Q: What does r2SCAN+rVV10 give for potassium magnesium phosphide (KMgP) (P4/nmm)?
A: The mass of the electrons' large polaron is 0.277 mₑ, the Fröhlich coupling α of the electrons is 0.86, the binding of the electrons' large polaron is 30.0 meV, the Fröhlich coupling α of the holes is 2.01, the binding of the holes' large polaron is 70.2 meV and the mean energy of the longitudinal polar phonons is 35 meV.